| crystal | space group | functional | result |
|---|---|---|---|
| elpasolite Cs$_{2}$KAlF$_{6}$ | Fm$\bar{3}$m, #225 | DFT-r2SCAN | conventional cell volume 695.7 Å³; number of atoms in the cell 40 |
| monoclinic InSeS | Cm, #8 | DFT (LDA) | unit cell volume 278.0 Å³; number of formula units Z 4 |
| trigonal silver protactinium oxide (AgPa$_{3}$O$_{8}$) | P$\bar{3}$m1, #164 | r²SCAN+rVV10 | volume of the conventional unit cell 161.5 Å³; number of atoms in the cell 12; volume per atom 13.46 Å³ |
| β-ZrSi | Cmcm | DFT-PBEsol | cell volume V 137.7 Å³; number of atoms in the cell 8 |
| cubic yttrium iridium nitride (Y$_{4}$Ir$_{2}$N) | Fd$\bar{3}$m, #227 | DFT-r2SCAN | unit cell volume (Z = 16) 2212 Å³ |
| ScGaAlN3 | P3m1 | MACE-MPA-0 (machine-learned potential) | unit-cell volume 59.63 Å³; number of atoms in the cell 6 |
| orthorhombic barium silver gallium silicide (BaAgGa$_{2}$Si) | Imm2, #44 | DFT-r2SCAN | unit cell volume (10 atoms) 220.4 Å³ |
| trigonal barium gold mercury antimonide (Ba$_{3}$Au$_{2}$Hg$_{2}$Sb$_{4}$) | P$\bar{3}$m1, #164 | PET-OMAD-S (machine-learned potential) | volume of the conventional unit cell 337.0 Å³; number of atoms in the cell 11 |
| rhombohedral TlIn intermetallic | R$\bar{3}$m, #166 | revPBE | unit-cell volume (hexagonal axes) 183.8 Å³; number of atoms in the cell 6 |
| orthorhombic zirconium rhodium arsenide (ZrRhAs) | Pnma, #62 | DFT-r2SCAN | volume of the conventional unit cell (12 atoms) 198.1 Å³ |
| trigonal SnTe (tin monotelluride) | P3m1, #156 | optB88-vdW | unit-cell volume 72.81 Å³; number of formula units Z 1; volume per atom 36.40 Å³ |
| cubic Ba$_{3}$GeO$_{5}$ | P$\bar{4}$3m, #215 | PBEsol+D3 | unit cell volume 168.5 Å³; number of formula units Z 1; volume per atom 18.72 Å³ |